Calculations on C6H9FO4 in P212121 with r2SCAN+D3(BJ) yield a unit cell volume (Z = 4) of 687.9 Å³.

With SevenNet-0 (machine-learned potential), we obtain for Cu4AgCo2Ru in R-3m a unit cell volume (hexagonal axes) of 307.8 Å³ and a number of formula units Z of 3.

With DFT (r2SCAN), we obtain for TiMnCo in Imma a unit cell volume of 162.4 Å³ and a number of atoms in the cell of 12.

With DFT (r2SCAN), we obtain for CdAuMg2Ba in I4mm a unit cell volume (10 atoms) of 272.5 Å³ and a volume per atom of 27.25 Å³.

Calculations on InAs in P4/nmm with r2SCAN+D3(BJ) yield a unit cell volume of 96.47 Å³, a number of formula units Z of 2 and a volume per atom of 24.12 Å³.

With r2SCAN+D3(BJ), we obtain for HfV3 in P4/nmm a unit cell volume of 121.3 Å³, a number of formula units Z of 2 and a volume per atom of 15.16 Å³.

With DFT (r2SCAN), we obtain for MgSm2Si2 in P4/mbm a unit cell volume (Z = 2) of 230.0 Å³.

With PBE+U, we obtain for Ni3KF10 in I-42m a unit cell volume (56 atoms) of 591.4 Å³.

Calculations on RhYCaGe2 in C2/m with DFT (r2SCAN) yield a unit cell volume (20 atoms) of 420.0 Å³.

With hybrid DFT (HSE06), we obtain for Zn2CuTa in Cmmm a unit cell volume of 116.0 Å³, a number of atoms in the cell of 8 and a volume per atom of 14.50 Å³.

With DFT-PBE, we obtain for BeAl2S4 in Fd-3m a unit cell volume of 933.0 Å³, a number of formula units Z of 8 and a volume per atom of 16.66 Å³.

With HISS, we obtain for CdB2ZrS3O3 in P1 a unit cell volume (10 atoms) of 174.1 Å³.

With DFT (r2SCAN), we obtain for IrNi4Zr in F-43m a unit cell volume (24 atoms) of 301.7 Å³.

Calculations on NiIrSi4 in R-3m with DFT (r2SCAN) yield a unit cell volume (hexagonal axes) of 255.3 Å³ and a number of formula units Z of 3.

With DFT (r2SCAN), we obtain for GaZnCu4TiSc in P4/mmm a unit cell volume (Z = 1) of 110.1 Å³ and a volume per atom of 13.76 Å³.

Calculations on Y2TeO6 in P21/c with DFT (r2SCAN) yield a unit cell volume (18 atoms) of 250.7 Å³.